Computed values

AgCuIn₂Te₂Se₂ (#5), p-type conduction by HSE06 + spin-orbit coupling → S (900 K, doping 1e+18 cm⁻³) 293 uV/K, S (900 K, doping 1e+19 cm⁻³) 424 uV/K, S (900 K, doping 1e+20 cm⁻³) 247 uV/K, S (900 K, doping 1e+21 cm⁻³) 112 uV/K
BaGeReO₆ (#149) by DFT-r2SCAN → Ge–O nearest-neighbor distance 1.90 Å, Re–O nearest-neighbor distance 1.91 Å, Ba–O nearest-neighbor distance 2.73 Å
LaRh2Ga9 (P6/mmm) by DFT-r2SCAN → volume 18.2 Å^3/atom
BaLaBi₂Se₆ (#14) by r2SCAN shifted to the HSE06 gap + spin-orbit coupling → refractive index (589 nm, 22° from c) 4.10, n (E ∥ b, λ = 589 nm) 3.84, n(589 nm) at 24° from the a axis 5.20
VI2Br (Amm2) by r2SCAN+U+rVV10 → electron density-of-states effective mass 8.4 m_0, N_c at 300 K 6.1e+20 cm⁻³, separation between the lowest conduction band and the next one of the same spin 0.00 eV, effective mass (holes) 1.5 m_0, hole DOS mass m_dh 2.3 m_0, valence-band effective DOS at 300 K 8.8e+19 cm⁻³
Ti3C2N (Immm) by DFT-r2SCAN → largest phonon frequency in the Brillouin zone 734 1/cm, arithmetic mean of the phonon frequencies 435 1/cm, first-moment Debye temperature 834 K, vibrational zero-point energy 80.8 meV/atom, specific isochoric heat capacity c_v at T = 298 K 0.572 J/g·K
C11H12ClFN2O2 (P-1) by r2SCAN+rVV10 shifted to the HSE06 gap → n(589 nm) at 26° from the a axis 1.54, refractive index (589 nm, 15° from c) 1.78, index of refraction at 42° to the b-axis for a wavelength of 589 nm 1.99
cubic Laves phase SrRh₂, (111) facet, terminated by a half-occupied layer of Rh, with Sr beneath by DFT-r2SCAN → work function φ 2.36 eV
MgTiTa (P4/nmm) by DFT-r2SCAN → real permittivity ε′ at 633 nm -12, imaginary permittivity ε″ at 633 nm 18
Hf₂FePtSb₂ (#122), +2.4% equibiaxial strain in (001) by DFT-PBEsol (remark: doubtful: two programs disagree under PBEsol) → conduction-band effective mass 1.01 m_0
Bi₄Ti₃O₁₂ (#9) by DFT-r2SCAN (remark: without LO-TO splitting) → highest Γ-point phonon frequency 860 1/cm
Sc₄GaPSe₂ (#10) by DFT-r2SCAN → reflectance at 450 nm 35 %, reflectance at 550 nm 37 %, reflectance at 633 nm 40 %, reflectance at 650 nm 40 %